Computed values

With HSEsol, we obtain for tetragonal Na2CdSnS4 (I-4, no. 82) a total spin moment of 0.00 μB per formula unit.

With r2SCAN, we obtain for rhombohedral Rb2VTe3O12 (R-3m, no. 166) (remark: another spin order may be lower) a total spin moment of 0.99 μB per formula unit.

Calculations on rhombohedral CsGe3NbO9 (R32, no. 155) with r2SCAN yield a total spin moment of 0.00 μB per formula unit.

With PBEsol, we obtain for MgZrSi (Pnma) a total spin moment of 0.00 μB per formula unit.

Calculations on trigonal Ti2Pt2C (P-3m1, no. 164) with r2SCAN yield a total spin moment of 0.00 μB per formula unit.

Calculations on CsMnTlF6 (Imma) with r2SCAN yield a total spin moment of 0.00 μB per formula unit.

With r2SCAN, we obtain for hexagonal Ag3In (P63/mmc, no. 194) a total spin moment of 0.00 μB per formula unit.

With r2SCAN+rVV10, we obtain for orthorhombic lithium indium telluride (LiInTe2) (Pna21, no. 33) a total spin moment of 0.00 μB per formula unit.

Calculations on orthorhombic Pd2AlO6 (Cmmm, no. 65) with r2SCAN yield a total spin moment of 0.93 μB per formula unit.

With PBEsol, we obtain for rhombohedral Hf5Al2C3 (R-3m, no. 166) a total spin moment of 0.00 μB per formula unit.

With r2SCAN+U, we obtain for cubic Sr2CuFeO6 (Fm-3m, no. 225) a total spin moment of 0.00 μB per formula unit.

Calculations on KVWBr6 (P3) with r2SCAN+U yield a total spin moment of 0.00 μB per formula unit.

With r2SCAN+U+rVV10, we obtain for orthorhombic chromium pentafluoride (CrF5) (P212121, no. 19) a total spin moment of 0.00 μB per formula unit.

With PBEsol, we obtain for Heusler Co2MnSi (Fm-3m, no. 225) a total spin moment of 5.0 μB per formula unit.

Calculations on orthorhombic YBiMn2O7 (Imma, no. 74) with r2SCAN (remark: another spin order may be lower) yield a total spin moment of 6.00 μB per formula unit.

With r2SCAN, we obtain for C40 tantalum digermanide a total spin moment of 0.00 μB per formula unit.